Simulation summary

formula  symmetry  case  theory  remark  result  experimental value
orthorhombic ZnMo2N  #63  -  DFT (PBE)  -  mass density 8.89 g/cm^3; energy relative to the most stable decomposition products 92 meV atom⁻¹; cohesive energy Ec 4.87 eV atom⁻¹; density of states at the Fermi level 0.60 per eV per atom  -
PbHg2F6  I4/mmm  -  DFT (r2SCAN)  -  mass density 8.81 g/cm^3; energy relative to the most stable decomposition products 2 meV atom⁻¹; cohesive energy Ec 2.93 eV atom⁻¹  -
cubic Pd3Eu  #221  -  DFT (r2SCAN)  -  mass density 10.92 g/cm^3  -
Ga4PAsBiSb  Cm  1 + 1 superlattice  DFT (PBEsol)  -  computed energy gap 0.00 eV  -
orthorhombic NiMo2B2  #71  -  DFT (r2SCAN)  -  compression modulus 315 GPa  -
hexagonal PbCsSb  #186  -  hybrid DFT (HSE06)  -  computed minimum vertical gap between the valence and conduction bands 0.91 eV  -
orthorhombic Ga3Fe6Mn3Ge2(001) slab  #25  -  RPBE  -  ΔE_N (RPBE) -0.16 eV; ΔE_O (RPBE) 0.05 eV; RPBE adsorption energy difference E_ads(N) − E_ads(O) -0.20 eV  -
rhombohedral La5K3As6  #146  -  r2SCAN+rVV10  -  formation enthalpy -1.28 eV atom⁻¹  -
orthorhombic Al3In2As3P2  #44  -  HSEsol  doubtful: it includes the strain energy of another functional's geometry  energy relative to the composition-weighted average of In2Al3P5 and In2Al3As5 in their Imm2 forms 3.437 meV atom⁻¹  -
trigonal Pb2Pd  #164  -  DFT (r2SCAN)  -  formation enthalpy -0.15 eV atom⁻¹  -
cubic UO3  #221  -  DFT (LDA)  -  mass density 6.87 g/cm^3  density 6.67 g/cm³ (δ, X-ray)
rock-salt NaBr  -  -1.5% biaxial strain in the (110) plane, other dimensions held  DFT (LDA)  -  me* 0.29 m0  -
Sc2Se3  C2/m  -  HSE06+D3  -  computed minimum vertical gap between the valence and conduction bands 2.06 eV; mass density 4.78 g/cm^3; energy relative to the most stable decomposition products -105 meV atom⁻¹  Sc2Se3 (Fddd): band gap 2.13 eV; Sc2Se3 (Sc2S3 type, orthorhombic, Fddd): density 4.55 g/cm³ (298 K)
MnPd2Zn  I4/mmm  -  DFT (PBE)  -  V/N 14.6 Å3/atom  -
cubic Li2S  -  at 15 GPa  DFT (PBEsol)  -  Hill shear modulus 43.79 GPa; isotropic Young's modulus in the Voigt–Reuss–Hill (VRH) scheme 113.8 GPa; elastic constant C11 143.8 GPa; elastic constant C12 69.99 GPa; elastic constant C44 49.08 GPa  -
Ni(ClO4)2  R-3  -  r2SCAN+rVV10  -  mass density 3.16 g/cm^3; energy relative to the most stable decomposition products 160 meV atom⁻¹; cohesive energy Ec 2.95 eV atom⁻¹  -
tetragonal CrCsO2  #122  -  hybrid DFT (HSE06)  -  computed energy gap 1.17 eV  -
w-BN  P63mc  -2.4% biaxial strain in the (10-10) plane  GW (G0W0 from PBE)  -  computed energy gap 6.61 eV  unstrained BN (hexagonal, P63/mmc): band gap 6.4 eV (approximate)
zinc-blende ZnO  -  -2% biaxial strain in the (111) plane  Tersoff (force field)  -  E_strain 6.710 meV atom⁻¹; avg. in-plane stress (+ = tension) -4.636 GPa  -
zinc-blende ZnS  F-43m  -1.2% biaxial strain in the (001) plane  DFT (LDA)  -  lowest zone-center optical phonon frequency (negative if imaginary) 299.0 cm^-1  -
KSnSb  P63mc  -  DFT (PBE)  -  mass density 4.09 g/cm^3; cohesive energy Ec 2.59 eV atom⁻¹  -
monoclinic Nd2Ge2O7  #14  -  DFT (r2SCAN)  -  rigidity modulus 45 GPa; Young's modulus 118 GPa  -
Ti2RuBe  Fm-3m  -  DFT (r2SCAN)  -  mass density 6.17 g/cm^3; cohesive energy Ec 5.26 eV atom⁻¹; density of states at the Fermi level 0.56 per eV per atom  -
rhombohedral Y2SI2  #166  -  r2SCAN+rVV10  -  V/N 29.6 Å3/atom  -
rhombohedral Cr4Na3O8  #166  -  DFT (r2SCAN)  -  formation enthalpy -2.27 eV atom⁻¹  -
tetragonal PtRuHfSi2  #119  -  DFT (PBEsol)  -  compression modulus 215 GPa  -
CaCl2  Fm-3m  -  DFT (LDA)  -  compression modulus 50 GPa  -
monoclinic Be2NaF5  #8  -  r2SCAN+rVV10  -  magnetic moment 0.00 μ_B/atom  -
monoclinic ordered Hf0.5Ti0.5O2  #12  +6.75% shear strain between [010] and [001]  DFT (PBEsol)  doubtful: the cells may differ in a second way, such as a distortion that only some of them made, so their differences needn't come from the stated change  computed minimum direct energy gap 2.797 eV  -
rhombohedral Ti2Cr3CN4  #166  -  DFT (r2SCAN)  the magnetic order is undecided  largest site-resolved magnetic moment 2.36 μB; μ0M 0.00 T; absolute spin polarisation at the Fermi level 0.0 %; FM stabilisation energy against the most favourable competing order -152 meV per magnetic atom  -
rhombohedral Ta3Pb2S6  #160  -  vdW-DF-cx  -  exfoliation energy normalised by in-plane area 28.9 meV Å⁻²  -
trigonal Pd3Mg2Li4Si3  #156  -  DFT (r2SCAN)  -  mass density 4.80 g/cm^3; energy relative to the most stable decomposition products 6 meV atom⁻¹; cohesive energy Ec 3.52 eV atom⁻¹; density of states at the Fermi level 0.29 per eV per atom  -